We ran HSE06 + SOC on holes in BiCuOS (P4/nmm) and found that its Seebeck coefficient S at T = 900 K and doping concentration 1e+18 cm⁻³ is 342 μV K⁻¹, its Seebeck coefficient S at T = 900 K and doping concentration 1e+19 cm⁻³ is 578 μV K⁻¹, its Seebeck coefficient S at T = 900 K and doping concentration 1e+20 cm⁻³ is 388 μV K⁻¹ and its Seebeck coefficient S at T = 900 K and doping concentration 1e+21 cm⁻³ is 196 μV K⁻¹. When electrons in rhombohedral Ca3SiO5 (R3m) is calculated with HSE06 + SOC, the Seebeck coefficient S at T = 900 K and doping concentration 1e+18 cm⁻³ is -549 μV K⁻¹, the Seebeck coefficient S at T = 900 K and doping concentration 1e+19 cm⁻³ is -352 μV K⁻¹ and the Seebeck coefficient S at T = 900 K and doping concentration 1e+20 cm⁻³ is -168 μV K⁻¹. We ran r²SCAN + SOC on electrons in K3ScV2O8 (P-3m1) and found that its Seebeck coefficient S at T = 900 K and doping concentration 1e+18 cm⁻³ is -761 μV K⁻¹, its Seebeck coefficient S at T = 900 K and doping concentration 1e+19 cm⁻³ is -562 μV K⁻¹, its Seebeck coefficient S at T = 900 K and doping concentration 1e+20 cm⁻³ is -365 μV K⁻¹ and its Seebeck coefficient S at T = 900 K and doping concentration 1e+21 cm⁻³ is -175 μV K⁻¹. We ran HSE06 + SOC on positive charge carriers (holes) in monoclinic ZnSr2TeO6 (#12) and found that its Seebeck coefficient S at T = 900 K and doping concentration 1e+18 cm⁻³ is 839 μV K⁻¹, its Seebeck coefficient S at T = 900 K and doping concentration 1e+19 cm⁻³ is 641 μV K⁻¹, its Seebeck coefficient S at T = 900 K and doping concentration 1e+20 cm⁻³ is 442 μV K⁻¹ and its Seebeck coefficient S at T = 900 K and doping concentration 1e+21 cm⁻³ is 247 μV K⁻¹. When electrons in BeGeAsP (I212121) is calculated with r²SCAN + SOC (remark: The undoped crystal's own electrons and holes change the coefficient by 10 μV/K or more up to 10¹⁸ per cm³ at 900 K, and the second set's often at heavier doping and lower temperature too. Those values hang on the gap, and on giving electrons and holes the same relaxation time. r2SCAN usually makes a gap too narrow. HSE06 gives these bands a gap of 1.32 eV), the Seebeck coefficient S at T = 900 K and doping concentration 1e+18 cm⁻³ is -541 μV K⁻¹, the Seebeck coefficient S at T = 900 K and doping concentration 1e+19 cm⁻³ is -416 μV K⁻¹, the Seebeck coefficient S at T = 900 K and doping concentration 1e+20 cm⁻³ is -234 μV K⁻¹ and the Seebeck coefficient S at T = 900 K and doping concentration 1e+21 cm⁻³ is -110 μV K⁻¹. When electrons in Y(SeO3)F (P21/m) is calculated with HSE06 + SOC, the Seebeck coefficient S at T = 900 K and doping concentration 1e+18 cm⁻³ is -732 μV K⁻¹, the Seebeck coefficient S at T = 900 K and doping concentration 1e+19 cm⁻³ is -534 μV K⁻¹, the Seebeck coefficient S at T = 900 K and doping concentration 1e+20 cm⁻³ is -338 μV K⁻¹ and the Seebeck coefficient S at T = 900 K and doping concentration 1e+21 cm⁻³ is -156 μV K⁻¹. We ran HSE06 + SOC on holes in GaSiTe (R-3m) and found that its Seebeck coefficient S at T = 900 K and doping concentration 1e+18 cm⁻³ is 504 μV K⁻¹, its Seebeck coefficient S at T = 900 K and doping concentration 1e+19 cm⁻³ is 315 μV K⁻¹ and its Seebeck coefficient S at T = 900 K and doping concentration 1e+20 cm⁻³ is 142 μV K⁻¹. When holes in Ca4AsPO (I4mm) is calculated with r²SCAN + SOC, the Seebeck coefficient S at T = 900 K and doping concentration 1e+18 cm⁻³ is 694 μV K⁻¹, the Seebeck coefficient S at T = 900 K and doping concentration 1e+19 cm⁻³ is 497 μV K⁻¹, the Seebeck coefficient S at T = 900 K and doping concentration 1e+20 cm⁻³ is 304 μV K⁻¹ and the Seebeck coefficient S at T = 900 K and doping concentration 1e+21 cm⁻³ is 137 μV K⁻¹. When conduction electrons in orthorhombic CuY2RbS4 (#63) is calculated with r²SCAN + SOC, the Seebeck coefficient S at T = 900 K and doping concentration 1e+18 cm⁻³ is -622 μV K⁻¹, the Seebeck coefficient S at T = 900 K and doping concentration 1e+19 cm⁻³ is -431 μV K⁻¹, the Seebeck coefficient S at T = 900 K and doping concentration 1e+20 cm⁻³ is -238 μV K⁻¹ and the Seebeck coefficient S at T = 900 K and doping concentration 1e+21 cm⁻³ is -73 μV K⁻¹. When positive charge carriers (holes) in monoclinic InCdAgSe3 (#8) is calculated with HSE06 + SOC, the Seebeck coefficient S at T = 900 K and doping concentration 1e+18 cm⁻³ is 256 μV K⁻¹, the Seebeck coefficient S at T = 900 K and doping concentration 1e+19 cm⁻³ is 446 μV K⁻¹, the Seebeck coefficient S at T = 900 K and doping concentration 1e+20 cm⁻³ is 257 μV K⁻¹ and the Seebeck coefficient S at T = 900 K and doping concentration 1e+21 cm⁻³ is 86 μV K⁻¹. We ran r²SCAN + SOC on holes in AuCl (I41/amd) and found that its Seebeck coefficient S at T = 900 K and doping concentration 1e+18 cm⁻³ is 616 μV K⁻¹, its Seebeck coefficient S at T = 900 K and doping concentration 1e+19 cm⁻³ is 419 μV K⁻¹, its Seebeck coefficient S at T = 900 K and doping concentration 1e+20 cm⁻³ is 233 μV K⁻¹ and its Seebeck coefficient S at T = 900 K and doping concentration 1e+21 cm⁻³ is 100 μV K⁻¹. When positive charge carriers (holes) in monoclinic Sc2GeTe4 (#12) is calculated with r²SCAN + SOC (remark: The undoped crystal's own electrons and holes change the coefficient by 10 μV/K or more up to 10¹⁹ per cm³ at 600 K and up to 10²⁰ at 900 K, and the second set's often at heavier doping and lower temperature too. Those values, of which some even have their sign reversed, hang on the gap, and on giving electrons and holes the same relaxation time. r2SCAN usually makes a gap too narrow. HSE06 gives these bands a gap of 0.66 eV), the Seebeck coefficient S at T = 900 K and doping concentration 1e+18 cm⁻³ is -67 μV K⁻¹, the Seebeck coefficient S at T = 900 K and doping concentration 1e+19 cm⁻³ is 33 μV K⁻¹, the Seebeck coefficient S at T = 900 K and doping concentration 1e+20 cm⁻³ is 238 μV K⁻¹ and the Seebeck coefficient S at T = 900 K and doping concentration 1e+21 cm⁻³ is 108 μV K⁻¹. We ran r²SCAN + SOC on positive charge carriers (holes) in tetragonal SrHBr (#129) and found that its Seebeck coefficient S at T = 900 K and doping concentration 1e+18 cm⁻³ is 746 μV K⁻¹, its Seebeck coefficient S at T = 900 K and doping concentration 1e+19 cm⁻³ is 548 μV K⁻¹, its Seebeck coefficient S at T = 900 K and doping concentration 1e+20 cm⁻³ is 355 μV K⁻¹ and its Seebeck coefficient S at T = 900 K and doping concentration 1e+21 cm⁻³ is 191 μV K⁻¹. When conduction electrons in PbSb2O6-type SrSb2O6 is calculated with r²SCAN + SOC, the Seebeck coefficient S at T = 900 K and doping concentration 1e+18 cm⁻³ is -529 μV K⁻¹, the Seebeck coefficient S at T = 900 K and doping concentration 1e+19 cm⁻³ is -333 μV K⁻¹ and the Seebeck coefficient S at T = 900 K and doping concentration 1e+20 cm⁻³ is -153 μV K⁻¹. We ran r²SCAN + SOC on electrons in YAlC (Cmcm) (remark: The undoped crystal's own electrons and holes change the coefficient by 10 μV/K or more up to 10²¹ per cm³ at 300 K, up to 10²¹ at 600 K and up to 10²¹ at 900 K, and the second set's often at heavier doping and lower temperature too. Those values hang on the overlap, and on giving electrons and holes the same relaxation time. r2SCAN can close a real gap. HSE06 gives these bands no gap) and found that its Seebeck coefficient S at T = 900 K and doping concentration 1e+18 cm⁻³ is -17 μV K⁻¹, its Seebeck coefficient S at T = 900 K and doping concentration 1e+19 cm⁻³ is -17 μV K⁻¹, its Seebeck coefficient S at T = 900 K and doping concentration 1e+20 cm⁻³ is -18 μV K⁻¹ and its Seebeck coefficient S at T = 900 K and doping concentration 1e+21 cm⁻³ is -18 μV K⁻¹. When positive charge carriers (holes) in tetragonal CuSrSeF (#129) is calculated with HSE06 + SOC, the Seebeck coefficient S at T = 900 K and doping concentration 1e+18 cm⁻³ is 712 μV K⁻¹, the Seebeck coefficient S at T = 900 K and doping concentration 1e+19 cm⁻³ is 514 μV K⁻¹, the Seebeck coefficient S at T = 900 K and doping concentration 1e+20 cm⁻³ is 319 μV K⁻¹ and the Seebeck coefficient S at T = 900 K and doping concentration 1e+21 cm⁻³ is 138 μV K⁻¹. When holes in LiNdGe (P-62m) is calculated with HSE06 hybrid DFT, the Seebeck coefficient S at T = 900 K and doping concentration 1e+18 cm⁻³ is -32 μV K⁻¹ and the Seebeck coefficient S at T = 900 K and doping concentration 1e+21 cm⁻³ is 119 μV K⁻¹. When conduction electrons in rhombohedral CaGeF6 (#148) is calculated with r²SCAN + SOC, the Seebeck coefficient S at T = 900 K and doping concentration 1e+18 cm⁻³ is -588 μV K⁻¹, the Seebeck coefficient S at T = 900 K and doping concentration 1e+19 cm⁻³ is -390 μV K⁻¹, the Seebeck coefficient S at T = 900 K and doping concentration 1e+20 cm⁻³ is -201 μV K⁻¹ and the Seebeck coefficient S at T = 900 K and doping concentration 1e+21 cm⁻³ is -62 μV K⁻¹. We ran r²SCAN + SOC on positive charge carriers (holes) in monoclinic Bi2Pd3S2 (#12) (remark: The undoped crystal's own electrons and holes change the coefficient by 10 μV/K or more up to 10²¹ per cm³ at 300 K, up to 10²¹ at 600 K and up to 10²¹ at 900 K, and the second set's often at heavier doping and lower temperature too. Those values, of which some even have their sign reversed, hang on the overlap, and on giving electrons and holes the same relaxation time. r2SCAN can close a real gap. HSE06 gives these bands no gap) and found that its Seebeck coefficient S at T = 900 K and doping concentration 1e+18 cm⁻³ is -15 μV K⁻¹, its Seebeck coefficient S at T = 900 K and doping concentration 1e+19 cm⁻³ is -15 μV K⁻¹, its Seebeck coefficient S at T = 900 K and doping concentration 1e+20 cm⁻³ is -16 μV K⁻¹ and its Seebeck coefficient S at T = 900 K and doping concentration 1e+21 cm⁻³ is -21 μV K⁻¹. When conduction electrons in plumboselite (Pb3O5Se) is calculated with r²SCAN + SOC, the Seebeck coefficient S at T = 900 K and doping concentration 1e+18 cm⁻³ is -700 μV K⁻¹, the Seebeck coefficient S at T = 900 K and doping concentration 1e+19 cm⁻³ is -502 μV K⁻¹, the Seebeck coefficient S at T = 900 K and doping concentration 1e+20 cm⁻³ is -312 μV K⁻¹ and the Seebeck coefficient S at T = 900 K and doping concentration 1e+21 cm⁻³ is -149 μV K⁻¹. When conduction electrons in cubic ZrHfSr2O6 (#225) is calculated with HSE06 + SOC, the Seebeck coefficient S at T = 900 K and doping concentration 1e+18 cm⁻³ is -667 μV K⁻¹, the Seebeck coefficient S at T = 900 K and doping concentration 1e+19 cm⁻³ is -469 μV K⁻¹, the Seebeck coefficient S at T = 900 K and doping concentration 1e+20 cm⁻³ is -277 μV K⁻¹ and the Seebeck coefficient S at T = 900 K and doping concentration 1e+21 cm⁻³ is -119 μV K⁻¹. When positive charge carriers (holes) in orthorhombic TiPb3O6 (#36) is calculated with r²SCAN + SOC (remark: The undoped crystal's own electrons and holes change the coefficient by 10 μV/K or more up to 10¹⁸ per cm³ at 900 K, and the second set's often at heavier doping and lower temperature too. Those values hang on the gap, and on giving electrons and holes the same relaxation time. r2SCAN usually makes a gap too narrow. HSE06 gives these bands a gap of 1.93 eV), the Seebeck coefficient S at T = 900 K and doping concentration 1e+18 cm⁻³ is 721 μV K⁻¹, the Seebeck coefficient S at T = 900 K and doping concentration 1e+19 cm⁻³ is 542 μV K⁻¹, the Seebeck coefficient S at T = 900 K and doping concentration 1e+20 cm⁻³ is 344 μV K⁻¹ and the Seebeck coefficient S at T = 900 K and doping concentration 1e+21 cm⁻³ is 147 μV K⁻¹. We ran HSE06 hybrid DFT on positive charge carriers (holes) in L12 Al3Ho and found that its Seebeck coefficient S at T = 900 K and doping concentration 1e+18 cm⁻³ is -1 μV K⁻¹, its Seebeck coefficient S at T = 900 K and doping concentration 1e+19 cm⁻³ is -1 μV K⁻¹, its Seebeck coefficient S at T = 900 K and doping concentration 1e+20 cm⁻³ is -1 μV K⁻¹ and its Seebeck coefficient S at T = 900 K and doping concentration 1e+21 cm⁻³ is -1 μV K⁻¹. We ran HSE06 + SOC on conduction electrons in B-Nb2O5 and found that its Seebeck coefficient S at T = 900 K and doping concentration 1e+18 cm⁻³ is -791 μV K⁻¹, its Seebeck coefficient S at T = 900 K and doping concentration 1e+19 cm⁻³ is -593 μV K⁻¹, its Seebeck coefficient S at T = 900 K and doping concentration 1e+20 cm⁻³ is -396 μV K⁻¹ and its Seebeck coefficient S at T = 900 K and doping concentration 1e+21 cm⁻³ is -208 μV K⁻¹. When conduction electrons in cubic WMgSr2O6 is calculated with r²SCAN + SOC, the Seebeck coefficient S at T = 900 K and doping concentration 1e+18 cm⁻³ is -811 μV K⁻¹, the Seebeck coefficient S at T = 900 K and doping concentration 1e+19 cm⁻³ is -612 μV K⁻¹, the Seebeck coefficient S at T = 900 K and doping concentration 1e+20 cm⁻³ is -414 μV K⁻¹ and the Seebeck coefficient S at T = 900 K and doping concentration 1e+21 cm⁻³ is -215 μV K⁻¹. We ran r²SCAN + SOC on holes in Ca4GeN4 (P21/c) and found that its Seebeck coefficient S at T = 900 K and doping concentration 1e+18 cm⁻³ is 823 μV K⁻¹, its Seebeck coefficient S at T = 900 K and doping concentration 1e+19 cm⁻³ is 625 μV K⁻¹, its Seebeck coefficient S at T = 900 K and doping concentration 1e+20 cm⁻³ is 427 μV K⁻¹ and its Seebeck coefficient S at T = 900 K and doping concentration 1e+21 cm⁻³ is 232 μV K⁻¹. We ran HSE06 + SOC on conduction electrons in orthorhombic IrNbSi (#62) and found that its Seebeck coefficient S at T = 900 K and doping concentration 1e+18 cm⁻³ is -3 μV K⁻¹, its Seebeck coefficient S at T = 900 K and doping concentration 1e+19 cm⁻³ is -3 μV K⁻¹, its Seebeck coefficient S at T = 900 K and doping concentration 1e+20 cm⁻³ is -4 μV K⁻¹ and its Seebeck coefficient S at T = 900 K and doping concentration 1e+21 cm⁻³ is -10 μV K⁻¹. When conduction electrons in monoclinic MgCuLaSe3 (#11) is calculated with HSE06 + SOC, the Seebeck coefficient S at T = 900 K and doping concentration 1e+18 cm⁻³ is -561 μV K⁻¹, the Seebeck coefficient S at T = 900 K and doping concentration 1e+19 cm⁻³ is -364 μV K⁻¹, the Seebeck coefficient S at T = 900 K and doping concentration 1e+20 cm⁻³ is -180 μV K⁻¹ and the Seebeck coefficient S at T = 900 K and doping concentration 1e+21 cm⁻³ is -73 μV K⁻¹. When electrons in WSeS (P-3m1) is calculated with HSE06 + SOC, the Seebeck coefficient S at T = 900 K and doping concentration 1e+18 cm⁻³ is -723 μV K⁻¹, the Seebeck coefficient S at T = 900 K and doping concentration 1e+19 cm⁻³ is -527 μV K⁻¹, the Seebeck coefficient S at T = 900 K and doping concentration 1e+20 cm⁻³ is -331 μV K⁻¹ and the Seebeck coefficient S at T = 900 K and doping concentration 1e+21 cm⁻³ is -155 μV K⁻¹. When positive charge carriers (holes) in rhombohedral AlLaH6 (#166) is calculated with r²SCAN + SOC, the Seebeck coefficient S at T = 900 K and doping concentration 1e+18 cm⁻³ is 760 μV K⁻¹, the Seebeck coefficient S at T = 900 K and doping concentration 1e+19 cm⁻³ is 562 μV K⁻¹, the Seebeck coefficient S at T = 900 K and doping concentration 1e+20 cm⁻³ is 365 μV K⁻¹ and the Seebeck coefficient S at T = 900 K and doping concentration 1e+21 cm⁻³ is 185 μV K⁻¹. We ran r²SCAN + SOC on electrons in Zn3O(SO4)2 (Cmcm) and found that its Seebeck coefficient S at T = 900 K and doping concentration 1e+18 cm⁻³ is -535 μV K⁻¹, its Seebeck coefficient S at T = 900 K and doping concentration 1e+19 cm⁻³ is -338 μV K⁻¹ and its Seebeck coefficient S at T = 900 K and doping concentration 1e+20 cm⁻³ is -156 μV K⁻¹. When conduction electrons in cubic CdTe is calculated with HSE06 + SOC, the Seebeck coefficient S at T = 900 K and doping concentration 1e+18 cm⁻³ is -348 μV K⁻¹ and the Seebeck coefficient S at T = 900 K and doping concentration 1e+19 cm⁻³ is -168 μV K⁻¹.